Calculated properties

B2 MnV | r2SCAN meta-GGA | shear elastic modulus 81 GPa | Young's modulus E 187 GPa
Ca2GaAl3 (space group Pmm2) | r2SCAN meta-GGA | single-crystal elastic constant C44 56.9 GPa | single-crystal elastic constant C55 43.4 GPa | single-crystal elastic constant C66 43.7 GPa
413 MAX phase AlTi4N3(0001) on top of orthorhombic NdRhO3(100) | r²SCAN+rVV10 (remark: this method failed a lab check: work of separation) | separation work 6.10 J/m²
Pt-In compound Pt3In (space group I4/mmm, No. 139), (100) surface plane, slab thickness = 6.1 Å | DFT-LDA | WF 5.19 eV
Ca2Al2O5 (dicalcium aluminate) (space group Fmmm, No. 69), 600 K | r2SCAN meta-GGA | frequency below which phonons contribute 50% of κ_L in 100 nm grains 111 cm^-1 | frequency below which phonons contribute 90% of κ_L in 100 nm grains 597 cm^-1
Si0.75Ge0.25/Si on Ge(001) | HSE06 + spin-orbit coupling | electron barrier from Si0.75Ge0.25 into Si -0.196 eV | hole barrier from Si0.75Ge0.25 into Si 0.127 eV | calculated band gap E_g of Si0.75Ge0.25 0.537 eV | calculated band gap E_g of Si 0.469 eV; vs experiment: the interface of Si with Si0.75Ge0.25: conduction band offset = 0 eV (in size, film, strained, on unstrained Si (y = 0), error 60 meV, in situ x-ray photoemission); the interface of Si0.75Ge0.25 with Si: valence band offset = 0.13 eV (Si0.75Ge0.25's edge is the higher)
SbScSe3 (space group R3m, No. 160), temperature: 600, bands: hse06, carriers: electrons, doping: 19 | perturbation theory (r²SCAN) | ion-clamped dielectric constant passed to AMSET 12.2
Ni2O8P2Sr (space group R-3, No. 148) | r²SCAN+U | in-plane electron effective mass m*_ab 44 m_0